Simulation summary

With r2SCAN+DMFT at 600 K with a fixed double counting, we obtain for orthorhombic Sn$_{5}$Ni$_{6}$Tb$_{3}$ in No. 71 (remark: 4f levels left out) a magnetic ions' share of the states at the poorer edge of the gap by DMFT, taken as 0 if there is no gap or a wide band sets it of 0.00 %.
With HSE06, we obtain for a chromium substitutional on copper (Cr$_\text{Cu}$) in stannite HgCu$_{2}$SiTe$_{4}$ a relaxation energy (electron capture at charge +1) of 0.09 eV and an emission width at 300 K (electron capture at charge +1) of 0.16 eV.
With B3LYP, we obtain for orthorhombic Mg$_{3}$B$_{2}$O$_{6}$ in No. 58 a formation energy of -2.9 eV per atom.
With r2SCAN, we obtain for orthorhombic AuPd$_{2}$Ca$_{2}$ in No. 71 a volume of 22 Å³ per atom.
Calculations on orthorhombic Nb$_{2}$TiWC$_{4}$ in No. 25 with HSE06 yield a calculated band gap of 0.0 eV.
Calculations on KLiPuSe3 in Cmcm with r2SCAN+rVV10 yield a largest spin moment within a sphere of 4.18 μB.
With r2SCAN, we obtain for tetragonal Sn$_{4}$Co$_{4}$YGe$_{2}$ in No. 121 a Curie temperature of 60 K, a mean field temperature of 79 K, a Curie Weiss temperature of 79 K and a magnon bandwidth of 153 meV.
With PBEsol, we obtain for orthorhombic MgRh$_{2}$Ca$_{2}$ in No. 71 an elastic Debye temperature of 296.1 K.
With r2SCAN, we obtain for triclinic In$_{2}$Y$_{2}$La in No. 2 a net magnetic moment of 0.0 μB per atom.
Calculations on PN2Cl5 in P1 (at 1.5 GPa) with GW (G0W0@HSE06) yield a calculated smallest direct gap of 6.708 eV.
With r2SCAN+rVV10 with HSE06 band edges, we obtain for a lanthanum monovacancy (V$_\text{La}$) in orthorhombic AgLaSrSe$_{2}$S in No. 63 (remark: further charges may be stable) a zero phonon line (hole capture at charge -1) of 1.16 eV and a relaxation energy (hole capture at charge -1) of 0.94 eV.
Calculations on tetragonal Na$_{2}$K$_{2}$PoSe in No. 129 with PET-MAD-S 1.6+D3(BJ) (machine-learned potential) yield a lowest optical phonon at the zone centre (negative if imaginary) of 23.57 cm⁻¹.
With PBEsol, we obtain for a lead substitutional on aluminum (Pb$_\text{Al}$) (site 6 of 6) in triclinic Al$_{6}$PAsSb$_{4}$ in No. 1 (site fraction 1/24) a calculated gap between filled and empty levels of 0.000 eV.
With r2SCAN+rVV10, we obtain for RbTlB2Cl8 in P-3 a mean electron effective mass of 1.40 electron masses.
Calculations on GeSn9 in R3m (+3% biaxial strain in the (0001) plane) with HISS yield a volume of 35 Å³ per atom.
With r2SCAN, we obtain for Hf3Ta3N in Fd-3m a states at Fermi level with spin-orbit coupling of 0.89 per eV per atom and a cohesive energy with spin-orbit coupling of 6.99 eV/atom.
With r2SCAN, we obtain for Ag4Ni5 in I4/mmm a density of 9.855 g/cm³, a mean distance to the nearest neighbour of 2.559 Å, a lattice constant a of 2.868 Å, a lattice constant c of 29.70 Å and a mean distance from the Ni site to its first shell of neighbours of 2.601 Å.
Calculations on orthorhombic Bi$_{2}$Ti in No. 70 with r2SCAN yield a formation energy of -0.2 eV per atom.
With r2SCAN, we obtain for orthorhombic RuB$_{2}$ (temp. 600 K) (remark: metallic, and in good metals electrons carry most of the heat; by r2SCAN, their part is 26 W/(m K) at 300 K; the lattice part leaves out scattering by electrons, so may be too high) a lattice thermal conductivity (a) of 27 W/(m K), a lattice thermal conductivity (b) of 16 W/(m K) and a lattice thermal conductivity (c) of 14 W/(m K).
Calculations on tetragonal Sc$_{4}$BSb$_{2}$ in No. 139 with HSE06 yield a density of states within about 0.2 eV of the Fermi level of 0.527 states/eV per atom.
Calculations on Sn2S3 in C2/m with SCAN (remark: doubtful: it includes the strain energy of another functional's geometry) yield a formation energy of -0.4 eV per atom. As measured, Sn2S3 (orthorhombic, Pnma) has a formation enthalpy of -263.6 kJ/mol, or -0.5464 eV/atom (298 K).
With an optimally tuned hybrid (PBE-based, with a spin-orbit correction), we obtain for RuTeSe in P213 a calculated excess of the least direct gap over the band gap, by the optimally tuned hybrid of 0.26 eV.
With r2SCAN, we obtain for tetragonal Ga$_{2}$Rh$_{2}$Ac in No. 129 a formation energy of -0.9 eV per atom.
Calculations on amorphous P-doped SiO$_{2}$ (6 cation % P) with r2SCAN with HSE06's shift (remark: a learned potential made the glass) yield a calculated Tauc gap of 7.615 eV and a refractive index at 633 nm of 1.467.